First-principles data

At the PBEsol level, the (110) surface of CoPtSi in F-43m (7.7 Å film) shows a mean density of states in a window of roughly ±0.2 eV centred on EF of 0.791 states/eV per atom, a spin polarization around the Fermi energy of -40.71 % and a maximum site-projected spin moment of 0.848 μB.
According to HSE06, a Hf₃Rh₂Ta(110) slab in P4/mmm (6.9 Å film) has a mean density of states in a window of roughly ±0.2 eV centred on EF of 0.526 states/eV per atom.